DFT (r2SCAN) run on LaPd4Sb (Cmmm) finished: mean atomic volume = 19.5 Å3/atom
optB86b-vdW run on Sr-Pd-Cu compound SrPdCu4 (P-6m2) finished: mean atomic volume = 16.3 Å3/atom
PET-OMAD-S (machine-learned potential) run on InGa3AsBi3 (R3m) finished: mean atomic volume = 30.8 Å3/atom
DFT (r2SCAN) run on cobalt monosilicide (P2_1/c) finished: mean atomic volume = 10.6 Å3/atom
DFT (r2SCAN) run on HoTaC2 (R-3m) finished: mean atomic volume = 13.0 Å3/atom
hybrid DFT (HSE06) run on barium lanthanum sulfide (BaLa2S4) (I-42d) finished: mean atomic volume = 25.4 Å3/atom
DFT (r2SCAN) run on Zr-Mn-Ga compound ZrMn4Ga8 (I4/mmm) finished: mean atomic volume = 15.0 Å3/atom
DFT (r2SCAN) run on thallium ytterbium sulfide (TlYbS2) (R-3m) finished: mean atomic volume = 25.3 Å3/atom
DFT (LDA) run on strontium molybdate(IV) (Pm-3m) finished: mean atomic volume = 12.0 Å3/atom
DFT (r2SCAN) run on K2Ir(IO3)6 (R-3) finished: mean atomic volume = 15.4 Å3/atom
DFT (PBEsol) run on Tl2HSeBr (P2_1/m) finished: mean atomic volume = 26.3 Å3/atom
r2SCAN+U+rVV10 run on copper vanadium oxide (Cu2VO5) (P2_1/c) finished: mean atomic volume = 12.5 Å3/atom
r2SCAN+rVV10 run on La4AsS3 (I4/mmm) finished: mean atomic volume = 26.3 Å3/atom
r2SCAN+rVV10 run on praseodymium iridium telluride (PrIrTe) (F-43m) finished: mean atomic volume = 24.9 Å3/atom
r2SCAN+rVV10 run on strontium nitride (SrN6) (Fddd), under 7.5 GPa pressure finished: mean atomic volume = 12.8 Å3/atom
DFT (r2SCAN) run on Ba-Sr-Ag-Zn compound Ba3Sr3AgZn2 (P-62m) finished: mean atomic volume = 40.8 Å3/atom
DFT (LDA) run on ZrSe2 (R-3m) finished: mean atomic volume = 24.7 Å3/atom
r2SCAN+U+rVV10 run on aluminum molybdenum fluoride (AlMoF6) (R-3) finished: mean atomic volume = 11.8 Å3/atom
DFT (r2SCAN) run on PdSiF6 (R-3) finished: mean atomic volume = 11.7 Å3/atom
DFT (PBEsol) run on barium magnesium oxide (BaMgO2) (Cmcm) finished: mean atomic volume = 15.4 Å3/atom
r2SCAN+rVV10 run on C10H10N2O4 (P-1) finished: mean atomic volume = 9.4 Å3/atom
DFT (r2SCAN) run on Ta-Pt-Cu compound TaPt2Cu2 (C2/m) finished: mean atomic volume = 14.2 Å3/atom
r2SCAN+rVV10 run on C26H31N3O6 (P1) finished: mean atomic volume = 9.0 Å3/atom
DFT (r2SCAN) run on lithium barium cobalt hydride (LiBaCoH6) (P312) finished: mean atomic volume = 11.2 Å3/atom